DFT results

Q: What does PBEsol give for monoclinic Li₃H₃I₂ClBr₃ (space group #8)?
A: The cell volume is 587.6 Å³ and the number of atoms in the cell is 24.

Task: estimate the r2SCAN result for orthorhombic Sc₂SnSe₄ (space group #63).
Answer: unit cell volume (Z = 4) 685.4 Å³ and volume per atom 24.48 Å³

Q: What does r2SCAN give for La3Si (space group Cmcm)?
A: The conventional cell volume is 525.1 Å³ and the number of atoms in the cell is 16.

Task: estimate the r2SCAN result for orthorhombic Zr₃CAs (space group #63).
Answer: conventional cell volume (20 atoms) 345.6 Å³

Task: estimate the r²SCAN+D4 result for MgZn5O6 (space group P-3m1).
Answer: cell volume V (Z = 1) 114.8 Å³

Q: What does PBE give for hexagonal PbGe (space group #186)?
A: The cell volume (4 atoms) is 134.4 Å³.

Q: What does MACE-MPA-0 (machine-learned potential) give for orthorhombic Ti₂MnIn (space group #65) (remark: doubtful: it relaxed to a cell whose proportions differ from the given one's by over 8%)?
A: The cell volume V is 129.2 Å³, the number of atoms in the cell is 8 and the volume per atom is 16.15 Å³.

Q: What does HSE03 give for Zr2AuAg (space group Cmmm)?
A: The unit-cell volume (8 atoms) is 157.0 Å³.

Task: estimate the PET-OMAD-S (machine-learned potential) result for orthorhombic Ta₅Mo (space group #65).
Answer: volume of the conventional unit cell (Z = 2) 206.6 Å³

Q: What does revPBE give for tetragonal Cu₂ZnSnS₄ (CZTS) (space group #82)?
A: The unit-cell volume (16 atoms) is 342.8 Å³.

Q: What does rSCAN give for L10 AuAg (space group P4/mmm)?
A: The volume of the unit cell (Z = 1) is 34.74 Å³.

Q: What does r²SCAN+rVV10 give for monoclinic Ba₂CePaS₆ (space group #14)?
A: The conventional cell volume is 573.8 Å³, the number of formula units Z is 2 and the volume per atom is 28.69 Å³.

Task: estimate the PBEsol result for rhombohedral Mn₂Pd₄InAs (space group #166).
Answer: unit cell volume (hexagonal axes, Z = 3) 365.0 Å³

Task: estimate the PBE result for tetragonal Mg₄Ag₅Cd (space group #123).
Answer: cell volume V 186.9 Å³ and number of formula units Z 1

Q: What does LDA give for tetragonal HgMg₃S₄ (space group #115)?
A: The volume of the unit cell is 180.1 Å³ and the number of formula units Z is 1.

Task: estimate the PET-OMat-S (machine-learned potential) result for orthorhombic K₂PtS₂ (space group #71).
Answer: cell volume (Z = 2) 250.0 Å³ and volume per atom 25.00 Å³